DFT results

We ran PBEsol+DMFT at 600 K on Sr$_7$Tc$_9$O$_{27}$ in P$\bar{3}$1m (double counting: following, bands: pbesol, kelvin: 600) and found that its DMFT magnetic-ion character of the band-edge states (lesser of the two edge values, 0 if there is no gap or a broad band defines it) is 0.00 %.